Sc₂ZrN₃ in Immm, No. 71; the RPA on the bulk modulus (on r²SCAN's orbitals); bulk modulus by the RPA 232 GPa
ZrTi₂Nb₂N₅ in R3̄m, No. 166; the RPA on the bulk modulus (on r²SCAN's orbitals); bulk modulus by the RPA 293 GPa